DFT results

YTi2N3 [I4/mmm, No. 139] / TM / unit cell volume 135.0 Å³ / number of formula units Z 2
Ba2RuTaO6 [Fm-3m, No. 225] / PBEsol / cell volume (40 atoms) 521.6 Å³
ZrWAlC [P-6m2, No. 187] / PET-OMAD-S (machine-learned potential) / unit cell volume 117.3 Å³ / number of formula units Z 2
Li2ZnB2 [R-3m, No. 166] / r2SCAN / unit cell volume (hexagonal axes, Z = 3) 179.1 Å³
Li3SbS3 [R3m] / r²SCAN+rVV10 / unit cell volume (hexagonal axes, 21 atoms) 410.8 Å³ / volume per atom 19.56 Å³
Cd2AuGaSe4 [Cm, No. 8] / r²SCAN+rVV10 / unit cell volume 407.0 Å³ / number of atoms in the cell 16
VCrCl4I2 [C2/m, No. 12] / rVV10 (remark: not the ground state) / unit cell volume 448.0 Å³ / number of formula units Z 2
RhTeBr [C2/m, No. 12] / HSE06+D3 / unit cell volume (12 atoms) 301.2 Å³